Simulation summary

| Formula | Symmetry | Functional | Result |
|---|---|---|---|
| rock-salt ThN | Fm-3m | DFT (PBEsol) | unit-cell volume (8 atoms) 134.6 Å³ |
| Cs₃CuO | P6₃/mmc | PBE+D3(BJ) | conventional cell volume 371.2 Å³; number of atoms in the cell 10 |
| MgCdF₄ | Cmmm | PET-MAD-S 1.6 (machine-learned potential) | unit-cell volume 156.4 Å³; number of formula units Z 2 |
| La₃CuAl₃Si₂ | P6̄2m | DFT-LDA | cell volume 187.6 Å³; number of atoms in the cell 9; volume per atom 20.85 Å³ |
| PtCuGaMg | F-43m | hybrid DFT (HSE06) | conventional cell volume 234.6 Å³; number of atoms in the cell 16; volume per atom 14.66 Å³ |
| thortveitite-type indium germanate | - | MACE-MPA-0 (machine-learned potential) | unit cell volume 296.5 Å³; number of atoms in the cell 22; volume per atom 13.48 Å³ |
| MnPd₂F₆ | Aea2 | r²SCAN+U | unit-cell volume (Z = 4) 447.8 Å³ |
| Al₂CTe | I4̄2d | optB88-vdW | unit cell volume (Z = 4) 303.2 Å³; volume per atom 18.95 Å³ |
| lanthanum niobate | P2/c | DFT (PBEsol) | cell volume V 161.8 Å³; number of atoms in the cell 12; volume per atom 13.49 Å³ |
| lithium aluminum telluride | P3̄m1 | DFT (r2SCAN) | conventional cell volume (4 atoms) 97.04 Å³ |
| MgSnSiO₅ | Cc | DFT (r2SCAN) | volume of the conventional unit cell (32 atoms) 379.4 Å³; volume per atom 11.86 Å³ |
| Hf4C3N | Pm-3m | CHGNet 0.3.0 (machine-learned potential) | volume of the conventional unit cell (8 atoms) 98.57 Å³; volume per atom 12.32 Å³ |
| HfSiC₂ | P6₃mc | DFT (PBEsol) | volume of the conventional unit cell (8 atoms) 103.5 Å³ |
| CsVO3 | Pbcm | vdW-DF-cx | cell volume V (Z = 4) 380.0 Å³; volume per atom 19.00 Å³ |
| Na₂LiTeF | P4/mmm | PET-MAD-S 1.6 (machine-learned potential) | unit cell volume 92.12 Å³; number of formula units Z 1 |
| GaAs | P42/mnm | DFT (r2SCAN) | conventional cell volume 192.0 Å³; number of atoms in the cell 8; volume per atom 24.00 Å³ |